crystal; symmetry; method; result
LaNiNb2O7Cl; P4/mmm; MACE-MPA-0 (machine-learned potential); unit cell volume (Z = 1) 183.3 Å³
Pt2Cd; Fd-3m; r2SCAN+rVV10; unit cell volume (24 atoms) 418.3 Å³
BaIr2Ga5; C2/m; HSE; "volume of the conventional unit cell 329.1 Å³; number of atoms in the cell 16"
CoPSe; P213; r2SCAN+rVV10; unit-cell volume (Z = 4) 172.4 Å³
L21 MgNi2Sb; -; optB88-vdW; volume of the unit cell (Z = 4) 236.3 Å³
Ba2SrMoO6; I4/m; HSE; "unit-cell volume 312.4 Å³; number of formula units Z 2; volume per atom 15.62 Å³"
MgHgZnS3; P3m1; LDA; cell volume V (12 atoms) 263.4 Å³
NbCo2Al3; P4/mmm; MACE-MPA-0 (machine-learned potential); "volume of the unit cell 79.21 Å³; number of atoms in the cell 6"
Rb2AuCuSe2; C2/m; BEEF-vdW; "conventional cell volume 442.4 Å³; number of formula units Z 2; volume per atom 36.87 Å³"
NaCo2S2; I4/mmm; r²SCAN; "unit cell volume 168.6 Å³; number of atoms in the cell 10; volume per atom 16.86 Å³"
In5B2N7; R3m; GGA-PBEsol; cell volume (hexagonal axes, Z = 3) 532.4 Å³
K2NaTiOF5; I4mm; r²SCAN; "volume of the conventional unit cell (Z = 2) 286.4 Å³; volume per atom 14.32 Å³"